Calculated properties

Formula; Space group; Method; Remark; Result
delafossite silver aluminum oxide; R-3m, #166; LDA; -; "unit cell volume (hexagonal axes) 127.7 Å³; number of formula units Z 3; volume per atom 10.64 Å³"
C7H10Se5; P1; r2SCAN+rVV10; -; unit cell volume (Z = 1) 285.8 Å³
Ba2YAg5Se6; C2/m; r2SCAN+rVV10; -; unit cell volume (Z = 2) 707.8 Å³
WCs2OBr2Cl3; Fmm2, #42; PET-MAD-S 1.6 (machine-learned potential); -; "volume of the conventional unit cell 1129 Å³; number of atoms in the cell 36"
face-centered cubic titanium; -; r²SCAN; -; unit-cell volume (4 atoms) 69.48 Å³
NbTaAsP; Imm2, #44; optB86b-vdW; -; volume of the conventional unit cell (8 atoms) 133.8 Å³
intermetallic CaMgLa2; Pmm2, #25; LDA; -; unit cell volume (4 atoms) 122.4 Å³
SnPb3Te4 (tin lead telluride); R3m, #160; GFN1-xTB (tight binding); -; "unit-cell volume (hexagonal axes) 688.7 Å³; number of atoms in the cell 24; volume per atom 28.70 Å³"
MgVH6 (magnesium vanadium hydride); R-3m, #166; r²SCAN; -; "cell volume (hexagonal axes) 174.1 Å³; number of atoms in the cell 24"
Pb2Al2Te5; P-3m1; rVV10; -; unit cell volume (Z = 1) 318.2 Å³
ordered SnSe0.2Te0.8; I4/mmm, #139; GGA-PBE; -; "unit cell volume 648.0 Å³; number of atoms in the cell 20"
TiTa2WN4 (titanium tantalum tungsten nitride); P3m1, #156; r²SCAN; -; "unit cell volume (8 atoms) 82.86 Å³; volume per atom 10.36 Å³"
Hf3Ti3BBi2; P-62m, #189; r²SCAN; -; conventional cell volume (9 atoms) 173.5 Å³
SnBr2; P42/mnm; LDA; -; volume of the unit cell (6 atoms) 209.0 Å³
cadmium(II) oxide; Fm-3m, #225; HSE; -; "unit cell volume (Z = 4) 104.2 Å³; volume per atom 13.03 Å³"
CoSb2-type rhodium diphosphide; -; PET-MAD-S 1.6 (machine-learned potential); doubtful: it relaxed to a cell whose proportions differ from the given one's by over 8%; cell volume V (Z = 4) 182.4 Å³